Task: estimate the DFT-PBE result for Sc2YAlN4 (Cm).
Answer: unit cell volume 188.0 Å³, number of atoms in the cell 16 and volume per atom 11.75 Å³

Q: What does DFT-PBE give for CdPbSeTe (P3m1)?
A: The unit cell volume (Z = 1) is 154.9 Å³.